Calculated properties

At the r²SCAN level, cubic LaBe13 [#226] shows a unscreened plasma energy of free electrons of 4.00 eV, a lowest plasmon of 15.81 eV, a sunlight absorbed by an opaque piece of 46 %, a daylight through a 10 nm film of 29 % and a mean interband ε2 from 800 to 2500 nm of 20. According to r2SCAN+rVV10, Hg3UF6 [P-31m] has a unscreened plasma energy of free electrons of 5.62 eV, a least unscreened plasma energy over polarisations of 0.04 eV, a lowest plasmon of 3.83 eV, a width of clear window above plasmon of 1.61 eV, a plasmonic quality −ε1/ε2 at 633 nm of 4.7 and a sunlight absorbed by an opaque piece of 36 %. According to r²SCAN, Sc5Mg2Ir2Pd [P4/mbm] has a unscreened plasma energy of free electrons of 2.63 eV, a least unscreened plasma energy over polarisations of 2.00 eV, a lowest plasmon of 12.26 eV, a plasmonic quality −ε1/ε2 at 633 nm of 0.33, a sunlight absorbed by an opaque piece of 42 % and a daylight through a 10 nm film of 32 %. According to r²SCAN, orthorhombic Sc4IrGa3 [#25] has a unscreened plasma energy of free electrons of 3.24 eV, a least unscreened plasma energy over polarisations of 1.53 eV, a lowest plasmon of 13.99 eV, a plasmonic quality −ε1/ε2 at 633 nm of 0.21, a sunlight absorbed by an opaque piece of 44 % and a daylight through a 10 nm film of 33 %. At the r²SCAN level, tetragonal BaRuIrP2 [#119] shows a unscreened plasma energy of free electrons of 3.48 eV, a least unscreened plasma energy over polarisations of 2.13 eV, a lowest plasmon of 0.92 eV, a width of clear window above plasmon of 0.00 eV, a sunlight absorbed by an opaque piece of 57 % and a daylight through a 10 nm film of 34 %. At the r²SCAN level, YNiRuGa2 [I-4m2] shows a unscreened plasma energy of free electrons of 4.06 eV, a least unscreened plasma energy over polarisations of 3.79 eV, a lowest plasmon of 14.44 eV, a plasmonic quality −ε1/ε2 at 633 nm of 0.29, a sunlight absorbed by an opaque piece of 43 % and a daylight through a 10 nm film of 31 %. At the r2SCAN+rVV10 level, tetragonal Sr2Au4SnSb3 [#115] shows a unscreened plasma energy of free electrons of 3.51 eV, a least unscreened plasma energy over polarisations of 2.98 eV, a lowest plasmon of 11.93 eV, a sunlight absorbed by an opaque piece of 46 %, a daylight through a 10 nm film of 26 % and a width of hyperbolic range of 0.00 eV. According to r²SCAN, orthorhombic Pd3Au2Ga [#65] has a unscreened plasma energy of free electrons of 5.17 eV, a least unscreened plasma energy over polarisations of 4.10 eV, a plasmonic quality −ε1/ε2 at 633 nm of 0.40, a sunlight absorbed by an opaque piece of 34 %, a daylight through a 10 nm film of 28 % and a width of hyperbolic range of 0.00 eV. At the r²SCAN level, Y3Mg2Zn [P4/mmm] shows a unscreened plasma energy of free electrons of 3.07 eV, a least unscreened plasma energy over polarisations of 2.99 eV, a lowest plasmon of 11.84 eV, a plasmonic quality −ε1/ε2 at 633 nm of 0.15, a sunlight absorbed by an opaque piece of 44 % and a daylight through a 10 nm film of 29 %. At the r2SCAN+rVV10 level, rhombohedral Pt2Te3 [#166] shows a unscreened plasma energy of free electrons of 3.59 eV, a least unscreened plasma energy over polarisations of 2.32 eV, a lowest plasmon of 19.51 eV, a plasmonic quality −ε1/ε2 at 633 nm of 0.31, a sunlight absorbed by an opaque piece of 35 % and a daylight through a 10 nm film of 20 %. According to r²SCAN, rhombohedral LaZn9In2 [#166] has a unscreened plasma energy of free electrons of 4.99 eV, a least unscreened plasma energy over polarisations of 3.98 eV, a lowest plasmon of 11.97 eV, a plasmonic quality −ε1/ε2 at 633 nm of 0.74, a sunlight absorbed by an opaque piece of 23 % and a daylight through a 10 nm film of 12 %. According to r²SCAN, tetragonal HfNi15Sn4 [#123] has a unscreened plasma energy of free electrons of 1.95 eV, a least unscreened plasma energy over polarisations of 1.56 eV, a lowest plasmon of 16.38 eV, a plasmonic quality −ε1/ε2 at 633 nm of 0.55, a sunlight absorbed by an opaque piece of 36 % and a daylight through a 10 nm film of 26 %. At the r²SCAN level, Lu2RhIr [Fm-3m] shows a unscreened plasma energy of free electrons of 4.16 eV, a lowest plasmon of 11.84 eV, a plasmonic quality −ε1/ε2 at 633 nm of 0.96, a sunlight absorbed by an opaque piece of 36 %, a daylight through a 10 nm film of 46 % and a mean interband ε2 from 800 to 2500 nm of 52. According to r²SCAN, tetragonal BaPtIn3 [#107] has a unscreened plasma energy of free electrons of 4.88 eV, a least unscreened plasma energy over polarisations of 4.31 eV, a lowest plasmon of 10.57 eV, a plasmonic quality −ε1/ε2 at 633 nm of 0.82, a sunlight absorbed by an opaque piece of 37 % and a daylight through a 10 nm film of 37 %. According to r²SCAN, cubic ScNiRuAl [#216] has a unscreened plasma energy of free electrons of 2.64 eV, a lowest plasmon of 15.72 eV, a plasmonic quality −ε1/ε2 at 633 nm of 0.00, a sunlight absorbed by an opaque piece of 44 %, a daylight through a 10 nm film of 34 % and a mean interband ε2 from 800 to 2500 nm of 50. According to r²SCAN, orthorhombic Ti6RhC4 [#63] has a unscreened plasma energy of free electrons of 2.19 eV, a least unscreened plasma energy over polarisations of 1.88 eV, a lowest plasmon of 11.67 eV, a sunlight absorbed by an opaque piece of 45 %, a daylight through a 10 nm film of 24 % and a width of hyperbolic range of 0.00 eV.